Simulation summary

Na₃OCl(100)/BaZrN₂(001) junction by r²SCAN+rVV10 -> work of separation 0.822 J/m^2, minimum atom–atom distance between film and substrate 2.39 angstrom, interface dipole (ID) 0.649 eV
CaAlSiN₃ (CASN) (space group P2₁) by DFT-r2SCAN -> m*_DOS (electrons) 1.3 m0, conduction-band effective DOS at 300 K 3.7e+19 per cm³, splitting between the lowest and second-lowest conduction bands 0.36 eV, hole mass 2.1 m0, valence-band density-of-states effective mass 3.4 m0, Nv at 300 K 1.6e+20 per cm³